| crystal | symmetry | method | result |
|---|---|---|---|
| monoclinic Bi₂CuO₇S | C2/c | r²SCAN | nearest neighbours (S–O) 1.48 Å; nearest neighbours (Cu–O) 1.95 Å; nearest neighbours (Bi–O) 2.24 Å |
| ZrRh5In2 | I4/mmm | r²SCAN | electrons per atom (filled shells, Zr 4d) 2.8; band centre from the Fermi level (filled shells, Zr 4d) -2.89 eV; electrons per atom (filled shells, Rh 4d) 8.3; band centre from the Fermi level (filled shells, Rh 4d) -2.54 eV; electrons per atom (filled shells, In 5s) 1.0; band centre from the Fermi level (filled shells, In 5s) -6.83 eV |